{"formula": "an amorphous solid of 49.3% PbO, 50.7% SiO2 by moles", "xc": "r²SCAN+rVV10", "remark": "a learned potential made the glass; this method failed its lab check; its conductivities tend to be low", "AF thermal conductivity at 100 K [W/m·K]": 0.249, "AF thermal conductivity at 150 K [W/m·K]": 0.316, "AF thermal conductivity at 200 K [W/m·K]": 0.363, "AF thermal conductivity at 250 K [W/m·K]": 0.397, "AF thermal conductivity at 400 K [W/m·K]": 0.459, "AF thermal conductivity at 500 K [W/m·K]": 0.481}
{"formula": "a-SiO₂-ZnO-TiO₂ (24 mol% ZnO and 12 mol% TiO₂, balance SiO₂)", "xc": "r²SCAN+rVV10", "remark": "a learned potential made the glass; this method failed its lab check; its conductivities tend to be low", "AF thermal conductivity at 600 K [W/m·K]": 0.909}
{"formula": "amorphous Ge60Ta40 oxide", "xc": "r²SCAN+rVV10", "remark": "a learned potential made the glass; this method failed its lab check; its conductivities tend to be low", "AF thermal conductivity at 100 K [W/m·K]": 0.333, "AF thermal conductivity at 150 K [W/m·K]": 0.431, "AF thermal conductivity at 200 K [W/m·K]": 0.495, "AF thermal conductivity at 250 K [W/m·K]": 0.541, "AF thermal conductivity at 400 K [W/m·K]": 0.622, "AF thermal conductivity at 500 K [W/m·K]": 0.650}
{"formula": "amorphous Hf50Zr31Si19 oxide", "xc": "r²SCAN+rVV10", "remark": "a learned potential made the glass; this method failed its lab check; its conductivities tend to be low", "AF thermal conductivity at 100 K [W/m·K]": 0.385, "AF thermal conductivity at 150 K [W/m·K]": 0.541, "AF thermal conductivity at 200 K [W/m·K]": 0.658, "AF thermal conductivity at 250 K [W/m·K]": 0.743, "AF thermal conductivity at 400 K [W/m·K]": 0.881, "AF thermal conductivity at 500 K [W/m·K]": 0.925}
{"formula": "a-Ge₀.₁Te₀.₁Se₀.₈", "xc": "r²SCAN+rVV10", "remark": "a learned potential made the glass; this method failed its lab check; its conductivities tend to be low", "AF thermal conductivity at 100 K [W/m·K]": 0.119, "AF thermal conductivity at 150 K [W/m·K]": 0.124, "AF thermal conductivity at 200 K [W/m·K]": 0.126, "AF thermal conductivity at 250 K [W/m·K]": 0.127, "AF thermal conductivity at 400 K [W/m·K]": 0.129, "AF thermal conductivity at 500 K [W/m·K]": 0.129}
{"formula": "a-Ga₂O₃-SiO₂-WO₃-ZnO (23.8 mol% WO₃, 23.8 mol% ZnO and 19 mol% Ga₂O₃, balance SiO₂)", "xc": "r²SCAN+rVV10", "remark": "a learned potential made the glass; this method failed its lab check; its conductivities tend to be low", "AF thermal conductivity at 600 K [W/m·K]": 0.662}
{"formula": "amorphous Si80Al20 oxynitride with 80% N", "xc": "r²SCAN+rVV10", "remark": "a learned potential made the glass; this method failed its lab check; its conductivities tend to be low", "AF thermal conductivity at 600 K [W/m·K]": 1.71}
{"formula": "amorphous Hf46Zr29Ba25 oxide", "xc": "r²SCAN+rVV10", "remark": "a learned potential made the glass; this method failed its lab check; its conductivities tend to be low", "AF thermal conductivity at 100 K [W/m·K]": 0.348, "AF thermal conductivity at 150 K [W/m·K]": 0.464, "AF thermal conductivity at 200 K [W/m·K]": 0.550, "AF thermal conductivity at 250 K [W/m·K]": 0.610, "AF thermal conductivity at 400 K [W/m·K]": 0.706, "AF thermal conductivity at 500 K [W/m·K]": 0.735}
{"formula": "amorphous Ge27Ag20Ga19Se34", "xc": "r²SCAN+rVV10", "remark": "a learned potential made the glass; this method failed its lab check; its conductivities tend to be low", "AF thermal conductivity at 600 K [W/m·K]": 0.257}
{"formula": "a-Si₀.₆₃La₀.₃₇O₀.₅₆N₀.₈₄", "xc": "r²SCAN+rVV10", "remark": "a learned potential made the glass; this method failed its lab check; its conductivities tend to be low", "AF thermal conductivity at 100 K [W/m·K]": 0.334, "AF thermal conductivity at 150 K [W/m·K]": 0.480, "AF thermal conductivity at 200 K [W/m·K]": 0.590, "AF thermal conductivity at 250 K [W/m·K]": 0.671, "AF thermal conductivity at 400 K [W/m·K]": 0.812, "AF thermal conductivity at 500 K [W/m·K]": 0.860}
{"formula": "amorphous Sn8Te85S7", "xc": "r²SCAN+rVV10", "remark": "a learned potential made the glass; this method failed its lab check; its conductivities tend to be low", "AF thermal conductivity at 600 K [W/m·K]": 0.148}
{"formula": "a-ZrO₂-SiO₂ (49 mol% SiO₂, balance ZrO₂)", "xc": "r²SCAN+rVV10", "remark": "a learned potential made the glass; this method failed its lab check; its conductivities tend to be low", "AF thermal conductivity at 100 K [W/m·K]": 0.406, "AF thermal conductivity at 150 K [W/m·K]": 0.558, "AF thermal conductivity at 200 K [W/m·K]": 0.665, "AF thermal conductivity at 250 K [W/m·K]": 0.742, "AF thermal conductivity at 400 K [W/m·K]": 0.877, "AF thermal conductivity at 500 K [W/m·K]": 0.924}
{"formula": "a-Sn₀.₇₇Ge₀.₂₃O₂", "xc": "r²SCAN+rVV10", "remark": "a learned potential made the glass; this method failed its lab check; its conductivities tend to be low", "AF thermal conductivity at 600 K [W/m·K]": 0.861}
{"formula": "a-HfO₂-Al₂O₃-SiO₂-Y₂O₃ (27.6 mol% SiO₂, 19.7 mol% Al₂O₃ and 11.8 mol% Y₂O₃, balance HfO₂)", "xc": "r²SCAN+rVV10", "remark": "a learned potential made the glass; this method failed its lab check; its conductivities tend to be low", "AF thermal conductivity at 600 K [W/m·K]": 0.945}
{"formula": "a-La₂O₃-Al₂O₃-HfO₂ (28.2 mol% Al₂O₃ and 18.2 mol% HfO₂, balance La₂O₃)", "xc": "r²SCAN+rVV10", "remark": "a learned potential made the glass; this method failed its lab check; its conductivities tend to be low", "AF thermal conductivity at 100 K [W/m·K]": 0.390, "AF thermal conductivity at 150 K [W/m·K]": 0.523, "AF thermal conductivity at 200 K [W/m·K]": 0.614, "AF thermal conductivity at 250 K [W/m·K]": 0.677, "AF thermal conductivity at 400 K [W/m·K]": 0.771, "AF thermal conductivity at 500 K [W/m·K]": 0.800}
{"formula": "amorphous La40Sr35Zr17Hf8 oxide", "xc": "r²SCAN+rVV10", "remark": "a learned potential made the glass; this method failed its lab check; its conductivities tend to be low", "AF thermal conductivity at 100 K [W/m·K]": 0.421, "AF thermal conductivity at 150 K [W/m·K]": 0.544, "AF thermal conductivity at 200 K [W/m·K]": 0.624, "AF thermal conductivity at 250 K [W/m·K]": 0.676, "AF thermal conductivity at 400 K [W/m·K]": 0.752, "AF thermal conductivity at 500 K [W/m·K]": 0.773}
{"formula": "a-Al₂O₃-La₂O₃-ZrO₂ (24.6 mol% ZrO₂ and 21.9 mol% La₂O₃, balance Al₂O₃)", "xc": "r²SCAN+rVV10", "remark": "a learned potential made the glass; this method failed its lab check; its conductivities tend to be low", "AF thermal conductivity at 600 K [W/m·K]": 1.11}
{"formula": "amorphous Hf76Al18La6 oxynitride with 24% N", "xc": "r²SCAN+rVV10", "remark": "a learned potential made the glass; this method failed its lab check; its conductivities tend to be low", "AF thermal conductivity at 100 K [W/m·K]": 0.381, "AF thermal conductivity at 150 K [W/m·K]": 0.524, "AF thermal conductivity at 200 K [W/m·K]": 0.636, "AF thermal conductivity at 250 K [W/m·K]": 0.720, "AF thermal conductivity at 400 K [W/m·K]": 0.860, "AF thermal conductivity at 500 K [W/m·K]": 0.904}
{"formula": "amorphous Si82Na12Ca6 oxide", "xc": "r²SCAN+rVV10", "remark": "a learned potential made the glass; this method failed its lab check; its conductivities tend to be low", "AF thermal conductivity at 100 K [W/m·K]": 0.439, "AF thermal conductivity at 150 K [W/m·K]": 0.604, "AF thermal conductivity at 200 K [W/m·K]": 0.718, "AF thermal conductivity at 250 K [W/m·K]": 0.802, "AF thermal conductivity at 400 K [W/m·K]": 0.951, "AF thermal conductivity at 500 K [W/m·K]": 1.01}
{"formula": "amorphous Al56Zr26Hf18 oxynitride with 50% N", "xc": "r²SCAN+rVV10", "remark": "a learned potential made the glass; this method failed its lab check; its conductivities tend to be low", "AF thermal conductivity at 600 K [W/m·K]": 1.14}
{"formula": "a-Al₂O₃-SiO₂-B₂O₃ (41.3 mol% SiO₂ and 15.1 mol% B₂O₃, balance Al₂O₃)", "xc": "r²SCAN+rVV10", "remark": "a learned potential made the glass; this method failed its lab check; its conductivities tend to be low", "AF thermal conductivity at 100 K [W/m·K]": 0.442, "AF thermal conductivity at 150 K [W/m·K]": 0.651, "AF thermal conductivity at 200 K [W/m·K]": 0.807, "AF thermal conductivity at 250 K [W/m·K]": 0.921, "AF thermal conductivity at 400 K [W/m·K]": 1.12, "AF thermal conductivity at 500 K [W/m·K]": 1.18}
{"formula": "a-Si₀.₆₇Al₀.₃₃O₀.₄₈N₀.₉", "xc": "r²SCAN+rVV10", "remark": "a learned potential made the glass; this method failed its lab check; its conductivities tend to be low", "AF thermal conductivity at 100 K [W/m·K]": 0.504, "AF thermal conductivity at 150 K [W/m·K]": 0.808, "AF thermal conductivity at 200 K [W/m·K]": 1.04, "AF thermal conductivity at 250 K [W/m·K]": 1.22, "AF thermal conductivity at 400 K [W/m·K]": 1.52, "AF thermal conductivity at 500 K [W/m·K]": 1.63}
{"formula": "a-Al₂O₃-Y₂O₃-SiO₂ (34.7 mol% SiO₂ and 23.1 mol% Y₂O₃, balance Al₂O₃)", "xc": "r²SCAN+rVV10", "remark": "a learned potential made the glass; this method failed its lab check; its conductivities tend to be low", "AF thermal conductivity at 100 K [W/m·K]": 0.440, "AF thermal conductivity at 150 K [W/m·K]": 0.633, "AF thermal conductivity at 200 K [W/m·K]": 0.774, "AF thermal conductivity at 250 K [W/m·K]": 0.875, "AF thermal conductivity at 400 K [W/m·K]": 1.05, "AF thermal conductivity at 500 K [W/m·K]": 1.10}